Simulation summary

Fe2Ni (space group Pnma) / r2SCAN / conventional cell volume 137.6 Å³ / number of formula units Z 4 / volume per atom 11.47 Å³
Ga4AlN5 (space group P-4m2) / r2SCAN / volume of the conventional unit cell 672.6 Å³ / number of formula units Z 6
scandium orthoaluminate (space group R3c) / LDA / unit-cell volume (hexagonal axes, 30 atoms) 283.0 Å³
Ge3As2P (space group C2/m) / rVV10 / unit cell volume 569.7 Å³ / number of formula units Z 4 / volume per atom 23.74 Å³
TiZrTa2Ge2 (space group I4mm) / r2SCAN / volume of the conventional unit cell 214.5 Å³ / number of atoms in the cell 12
CaCdO2 (space group P4/mmm) / r2SCAN / conventional cell volume 53.41 Å³ / number of formula units Z 1
Ti3RuRh2 (space group P4/mmm) / LDA / cell volume (Z = 1) 84.04 Å³
Sc3InGaN5 (space group Imm2) / HSE06 / unit-cell volume 223.6 Å³ / number of formula units Z 2
orthorhombic barium carbonate (space group Pnma) / PBEsol / cell volume V (Z = 4) 297.6 Å³
Rb2MnSe4 (space group I-42d) / r2SCAN / volume of the conventional unit cell 949.2 Å³ / number of atoms in the cell 28
anti-CdCl2-type dicesium oxide / r2SCAN / cell volume V (hexagonal axes) 307.9 Å³ / number of atoms in the cell 9
SiGe (space group P21) / PET-OMat-S (machine-learned potential) / unit-cell volume 237.8 Å³ / number of atoms in the cell 12
Ba2ZnCuP2 (space group P-6m2) / PBEsol / unit cell volume (6 atoms) 138.5 Å³ / volume per atom 23.08 Å³
LiCuIn2Se4 (space group I-4) / PET-OMat-S (machine-learned potential) / unit cell volume 417.2 Å³ / number of atoms in the cell 16
RuIrCu (space group P4/nmm) / r2SCAN / unit cell volume 78.96 Å³ / number of atoms in the cell 6
Al3As2Sb (space group I-4m2) / LDA / cell volume V 291.2 Å³ / number of atoms in the cell 12
Sn2SeS (space group Pm) / rVV10 / unit-cell volume 108.7 Å³ / number of formula units Z 1
Cu2FeInF7 (space group Imma) / PBE+U / unit-cell volume 622.6 Å³ / number of formula units Z 4
BaCu4P2 (space group C2/m) / PET-OMat-S (machine-learned potential) / volume of the unit cell 245.8 Å³ / number of formula units Z 2 / volume per atom 17.56 Å³
YSc4Ni5 (space group P4/mmm) / r2SCAN / unit cell volume 162.8 Å³ / number of atoms in the cell 10
Sr2HgI4 (space group R-3m) / optB86b-vdW / unit cell volume (hexagonal axes) 950.2 Å³ / number of atoms in the cell 21
Ti2Rh (space group I4/mmm) / PBEsol / unit cell volume 89.11 Å³ / number of formula units Z 2 / volume per atom 14.85 Å³
SrZr2SnS6 (space group Pmc21) / r2SCAN / cell volume 477.4 Å³ / number of atoms in the cell 20 / volume per atom 23.87 Å³
rutile-type zirconium(IV) oxide (space group P42/mnm) / HSE06 / unit cell volume (Z = 2) 76.63 Å³
CsBiIn2Br6 (space group R3) / HSE06 / volume of the conventional unit cell (hexagonal axes) 1306 Å³ / number of formula units Z 3
TiW2MoSe4Te3S (space group Pm) / PBE+D3(BJ) / volume of the conventional unit cell 256.7 Å³ / number of atoms in the cell 12 / volume per atom 21.40 Å³
CaLa2S4 (space group I-42d) / PBEsol / cell volume (Z = 4) 627.8 Å³
InCuO (space group P2/c) / PBEsol / volume of the unit cell (12 atoms) 202.8 Å³ / volume per atom 16.90 Å³
hexagonal trinickel nitride / PBE / conventional cell volume (Z = 2) 79.18 Å³ / volume per atom 9.898 Å³
TaPtSe4 (space group P2/m) / vdW-DF / cell volume V 153.1 Å³ / number of atoms in the cell 6
Al2PSb (space group R3m) / PET-MAD-S 1.6 (machine-learned potential) / cell volume (hexagonal axes, 12 atoms) 297.6 Å³
LaIrI (space group P4/nmm) / r2SCAN / conventional cell volume 184.5 Å³ / number of formula units Z 2